According to PBEsol+DMFT, tetragonal LiNbIrAl (space group P4/nmm, no. 129) has a γ of 4.228 mJ/(mol K²).
At the r2SCAN+U level, MnCr2F8 (space group I-42m) shows a molar heat capacity at constant volume at 50 K of 31 J/(mol K), a molar heat capacity at constant volume at 100 K of 96 J/(mol K), a molar heat capacity at constant volume at 200 K of 184 J/(mol K), a molar heat capacity at constant volume at 298 K of 223 J/(mol K), a molar heat capacity at constant volume at 600 K of 260 J/(mol K) and a molar heat capacity at constant volume at 1000 K of 268 J/(mol K).
According to PBEsol+DMFT, cubic VMnFeZn (space group F-43m, no. 216) has a γ of 39.912 mJ/(mol K²).
At the r2SCAN+rVV10 level, amorphous SiBOxNy (Si:B = 80:20, O:N = 28:72) (remark: a learned potential made the glass) shows a vibrational entropy at 300 K of 1.23 k_B per atom and a zero-point vibrational energy of 115 meV atom⁻¹.
According to r2SCAN, orthorhombic HoGa (space group Cmcm, no. 63) has a convex hull distance ΔE_hull of 0.0 meV atom⁻¹, a DOS at E_F of 0.54 per eV per atom, an unrenormalised electronic heat capacity coefficient of 2.56 mJ/(mol K²), a density of 8.38 g/cm^3 and a net magnetic moment excluding 4f moments of 0.23 μB per formula unit.
According to r2SCAN, cubic Ca3Rh4P4 (space group I-43m, no. 217) has a convex hull distance ΔE_hull of 96 meV atom⁻¹, an energy of cohesion of 4.82 eV/atom, a DOS at E_F of 0.60 per eV per atom, an unrenormalised electronic heat capacity coefficient of 15.5 mJ/(mol K²) and a density of 5.53 g/cm^3.
According to PBEsol+DMFT, tetragonal LuCoIrGe2 (space group I-4m2, no. 119) (-0.75% biaxial strain in the (001) plane) has a γ of 5.345 mJ/(mol K²).
At the r2SCAN level, hexagonal CaMgIn (space group P-62m, no. 189) shows a convex hull distance ΔE_hull of 0.0 meV atom⁻¹, an energy of cohesion of 2.49 eV/atom, a DOS at E_F of 0.25 per eV per atom, an unrenormalised electronic heat capacity coefficient of 1.77 mJ/(mol K²) and a density of 3.69 g/cm^3.
At the r2SCAN level, hexagonal Mg3Sn (space group P63/mmc, no. 194) shows a phonon entropy at 50 K of 15.6 J/(mol K), a phonon entropy at 100 K of 49.2 J/(mol K), a phonon entropy at 200 K of 104.0 J/(mol K), a phonon entropy at 298 K of 140.8 J/(mol K), a phonon entropy at 600 K of 208.8 J/(mol K) and a phonon entropy at 1000 K of 259.2 J/(mol K).
At the r2SCAN level, monoclinic AgAuSe4 (space group P2/c, no. 13) shows a phonon entropy at 50 K of 45.0 J/(mol K), a phonon entropy at 100 K of 106.8 J/(mol K), a phonon entropy at 200 K of 194.4 J/(mol K), a phonon entropy at 298 K of 250.8 J/(mol K), a phonon entropy at 600 K of 352.8 J/(mol K) and a phonon entropy at 1000 K of 429.0 J/(mol K).
At the r2SCAN level, tetragonal YTiSn (space group P4/nmm, no. 129) shows a convex hull distance ΔE_hull of 0.0 meV atom⁻¹, an energy of cohesion of 4.66 eV/atom, a DOS at E_F of 0.40 per eV per atom, an unrenormalised electronic heat capacity coefficient of 2.79 mJ/(mol K²), a density of 5.85 g/cm^3 and a heat of formation with spin-orbit effects included of -0.643 eV/atom.
According to r2SCAN, Zn4InSn (space group F-43m) has a convex hull distance ΔE_hull of 154 meV atom⁻¹, an energy of cohesion of 1.77 eV/atom, a DOS at E_F of 0.39 per eV per atom, an unrenormalised electronic heat capacity coefficient of 5.58 mJ/(mol K²), a density of 7.44 g/cm^3 and a heat of formation with spin-orbit effects included of 0.153 eV/atom.
According to PBEsol+DMFT, tetragonal Nb2Al3 (space group P4/m, no. 83) has a γ of 8.220 mJ/(mol K²).
At the r2SCAN+rVV10 level, orthorhombic FeSe2 (space group Cmce, no. 64) shows a convex hull distance ΔE_hull of 100 meV atom⁻¹, an energy of cohesion of 3.68 eV/atom, a DOS at E_F of 0.62 per eV per atom, an unrenormalised electronic heat capacity coefficient of 4.35 mJ/(mol K²) and a density of 5.97 g/cm^3. Experimentally, FeSe2 (marcasite, Pnnm) has a density of 7.12 g/cm³ (X-ray diffraction).
At the r2SCAN+U level, trigonal FeInF6 (space group P-31c, no. 163) shows a molar heat capacity at constant volume at 50 K of 32.8 J/(mol K), a molar heat capacity at constant volume at 100 K of 81.6 J/(mol K), a molar heat capacity at constant volume at 200 K of 140.8 J/(mol K), a molar heat capacity at constant volume at 298 K of 167.2 J/(mol K), a molar heat capacity at constant volume at 600 K of 190.4 J/(mol K) and a molar heat capacity at constant volume at 1000 K of 196.0 J/(mol K).
According to r2SCAN, orthorhombic BaNiC2 (space group Amm2, no. 38) has a molar heat capacity at constant volume at 50 K of 19.6 J/(mol K), a molar heat capacity at constant volume at 100 K of 41.2 J/(mol K), a molar heat capacity at constant volume at 200 K of 66.4 J/(mol K), a molar heat capacity at constant volume at 298 K of 78.0 J/(mol K), a molar heat capacity at constant volume at 600 K of 90.8 J/(mol K) and a molar heat capacity at constant volume at 1000 K of 95.6 J/(mol K).